First-principles data

Compound; Space group; System; Functional; Largest moment of an atom by PBEsol+U+V [μB]
Fe3VO6 (iron vanadium oxide); Pc, #7; element: Fe; PBEsol+U+V (U and V by linear response); 3.84
γ-Fe2SiO4; Fd-3m, #227; element: Fe; PBEsol+U+V (U and V by linear response); 3.47
Y2Ni2O7 (yttrium nickel oxide); Fd-3m, #227; element: Ni; PBEsol+U+V (U and V by linear response); 0.00